Calculated properties

GaNaCl3Br (P1) was studied in DFT (PBEsol), where its unit cell volume equals 176.0 Å³, its number of formula units Z equals 1 and its volume per atom equals 29.34 Å³.

Within DFT (PBEsol), La2OTeS (Ima2) is found to have a unit cell volume of 491.2 Å³, a number of atoms in the cell of 20 and a volume per atom of 24.56 Å³.

Within DFT (PBE), MnBO3 (Pnma) is found to have a unit cell volume (Z = 4) of 189.2 Å³ and a volume per atom of 9.460 Å³.

YKPo2 (P6_3/mmc) was studied in DFT (PBEsol), where its unit cell volume (8 atoms) equals 294.9 Å³.

Be2Si2P3Sb (C2) was studied in DFT (LDA), where its unit cell volume equals 286.0 Å³ and its number of formula units Z equals 2.

AlMnCr (I4mm) was studied in DFT (r2SCAN), where its unit cell volume (Z = 2) equals 70.50 Å³.

pyrite-type ZnSe2 (Pa-3) was studied in r2SCAN+rVV10, where its unit cell volume equals 246.8 Å³ and its number of atoms in the cell equals 12.

InZr2C (R3m) was studied in DFT (PBEsol), where its unit cell volume (hexagonal axes, Z = 3) equals 214.9 Å³.

Within DFT (r2SCAN), ZnGdCl5 (P4/n) is found to have a unit cell volume of 383.0 Å³, a number of atoms in the cell of 14 and a volume per atom of 27.36 Å³.

Within DFT (PBE), HfGeN2 (P4/mmm) is found to have a unit cell volume of 47.79 Å³ and a number of formula units Z of 1.

SnGaRhNiLa (P4/nmm) was studied in DFT (r2SCAN), where its unit cell volume equals 195.0 Å³ and its number of formula units Z equals 2.

Within rev-vdW-DF2, ScGe2GaTe5 (P3m1) is found to have a unit cell volume (9 atoms) of 250.7 Å³ and a volume per atom of 27.85 Å³.